DFT results

At the r2SCAN level, La2Pd5Zn2 (P4/mmm) shows a states at the Fermi level of 0.44 per eV per atom.

According to r2SCAN, ScPtAg (Cmcm) has a states at Fermi level with spin-orbit coupling of 0.42 per eV per atom.

According to r2SCAN, AgRhS2 (R3m) has a bulk over shear modulus of 3.46, a longitudinal sound speed of 4.64 km/s, a transverse sound speed of 2.12 km/s, a mean sound speed of 2.39 km/s, a Debye temperature of 271 K and a minimum lattice thermal conductivity of 0.72 W/(m K).

At the rev-vdW-DF2 level, InSbSn (P3m1) shows an elastic constant C13 of 28.44 GPa, an elastic constant C33 of 46.22 GPa, an elastic constant C44 of 27.16 GPa, a Poisson's ratio (Hill average) of 0.259, a longitudinal speed of sound in a polycrystal of 3.022 km/s and a transverse speed of sound in a polycrystal of 1.723 km/s.

According to HSE06, NaCN₂H (sodium hydrogen cyanamide) (Pbcm) has a calculated band gap of 5.6 eV.

According to r2SCAN, AmBe₂F₈K₂ (R-3m) has a site moments (Am) of 6.43 μB.

According to r2SCAN, GaYZn₃ (I4mm) has an electrons per atom (filled shells, Y 4d) of 2.5, a band centre from the Fermi level (filled shells, Y 4d) of -2.07 eV, an electrons per atom (filled shells, Zn 3d) of 9.9, a band centre from the Fermi level (filled shells, Zn 3d) of -7.49 eV, an electrons per atom (filled shells, Ga 4s) of 1.4 and a band centre from the Fermi level (filled shells, Ga 4s) of -6.81 eV.

At the r2SCAN level, CuCN₂ (copper(II) carbodiimide) (Cmcm) shows a bulk over shear modulus of 2.31, a longitudinal sound speed of 4.74 km/s, a transverse sound speed of 2.48 km/s, a mean sound speed of 2.78 km/s, a Debye temperature of 372 K and a minimum lattice thermal conductivity of 1.1 W/(m K).

According to r2SCAN, Sc2Zn2Ga (P4/mbm) has a mean Bader charge (Sc) of 1.48 e, a mean Bader charge (Zn) of -1.07 e and a mean Bader charge (Ga) of -0.82 e.

According to HSE06, YSeF (yttrium fluoroselenide) (R-3m) has a calculated least direct gap of 3.46 eV, a calculated band gap with spin-orbit coupling of 2.42 eV and a calculated least direct gap with spin-orbit coupling of 3.39 eV.

At the r2SCAN level, K₂O₇Pu₂ (C2/c) shows a magnetisation of 0.26 T.

According to r2SCAN+rVV10, Sb4As3Se (Pm) has an elongation of the equilibrium shape of 1.06, a flatness of the equilibrium shape of 1.226, a share of the equilibrium shape on its main form of face of 34 %, a mean surface energy of the equilibrium shape of 0.34 J/m², a formation energy of a 5 nm particle of 0.080 eV per atom and a sphericity of the equilibrium shape of 0.90.

According to r2SCAN, O₂₈S₈Sr₂Ti (P2₁/c) has a r2SCAN gap without the coupling of 2.25 eV.

At the r2SCAN level, C interstitial migration in bulk 2H-tungsten disulphide (neutral charge state) shows a migration barrier (within the (0 0 1) plane) of 2.63 eV and a upper bound on the migration barrier (in all three dimensions) of 3.15 eV.

According to r2SCAN, Ag₂GeMgS₄ (I-4) has a bulk modulus of 60 GPa.

According to r2SCAN, EuRhO3 (Pnma) has a bulk modulus of 196 GPa.